1. Al6As5Sb in P3m1, Ti substituting for Al (site 6 of 6), 1 in 24: r2SCAN+D3(BJ) net spin moment of the cell 1 μB, largest spin moment on one atom 0.777 μB
2. Al3P2As in Pm, monoclinic, neutral arsenic-site vacancy (site 1 of 2), periodic cell with 48 atoms: r2SCAN meta-GGA net spin moment of the cell 1 μB, largest spin moment on one atom 0.072 μB
3. SrNb2V2O11 in Cm, monoclinic, zirconium substitutional on vanadium (site 1 of 2), site fraction 1/4: r2SCAN meta-GGA net spin moment of the cell 1 μB, largest spin moment on one atom 0.414 μB
4. BaSr2Mn2Si4O14 in C2, monoclinic, neutral manganese-site vacancy (4-fold site), periodic cell with 46 atoms: mBEEF net spin moment of the cell 8.999 μB, largest spin moment on one atom 3.706 μB
5. Sr5S4Se in C2/m, monoclinic, arsenic substitutional on sulfur (site 2 of 2), site fraction 1/12: r2SCAN meta-GGA net spin moment of the cell 1 μB
6. K2NaGaI4 in P2/m, monoclinic, neutral iodine-site vacancy (next to 2 Ga, 3 K and 1 Na), periodic cell with 32 atoms: DFT (PBEsol) net spin moment of the cell 1 μB, largest spin moment on one atom 0.173 μB
7. Cd4Zn2S5Se in P3m1, neutral Cd vacancy (site 4 of 4), 36-atom cell: r2SCAN meta-GGA (remark: doubtful: the moment doesn't fit the electron count, so bands are partly filled on this k-mesh) net spin moment of the cell 1.112 μB, largest spin moment on one atom 0.156 μB
8. Cd6S2Se3Te in P31m, trigonal, neutral cadmium-site vacancy (next to 2 S, 1 Se and 1 Te), periodic cell with 36 atoms: HSE06 hybrid DFT (remark: doubtful) net spin moment of the cell 2 μB
9. Li4Cl3Br in Pm-3m, Hg substituting for Li (next to 6 Cl), 1 in 16: DFT (PBEsol) net spin moment of the cell 1 μB, largest spin moment on one atom 0.353 μB
10. pyrite-type magnesium peroxide, arsenic substitutional on magnesium, site fraction 1/16: r2SCAN meta-GGA net spin moment of the cell 1 μB
11. K2AuAgO4 in Pm, monoclinic, mercury substitutional on silver, site fraction 1/4: DFT (PBEsol) net spin moment of the cell 1 μB, largest spin moment on one atom 0.237 μB
12. Pb2SnBr6 in R-3m, rhombohedral, neutral antisite lead on the bromine sublattice (site 2 of 3), periodic cell with 36 atoms: r2SCAN meta-GGA net spin moment of the cell 3 μB, largest spin moment on one atom 1.041 μB
13. double perovskite MgLa2GeO6, iridium substitutional on magnesium, site fraction 1/4: r2SCAN+D3(BJ)-ATM net spin moment of the cell 1 μB, largest spin moment on one atom 0.633 μB
14. rock salt cadmium sulfide in Fm-3m, cubic, carbon substitutional on sulfur, site fraction 1/16: BLYP (remark: doubtful: the moment doesn't fit the electron count, so bands are partly filled on this k-mesh) net spin moment of the cell 1.233 μB, largest spin moment on one atom 0.350 μB
15. Ag2In2S3Te in C2, monoclinic, arsenic substitutional on sulfur (site 2 of 2), site fraction 1/12: DFT-LDA net spin moment of the cell 0.915 μB, largest spin moment on one atom 0.325 μB
16. Ba2LaNbO6 in R-3, rhombohedral, titanium substitutional on niobium, site fraction 1/4: WC net spin moment of the cell 0.999 μB, largest spin moment on one atom 0.123 μB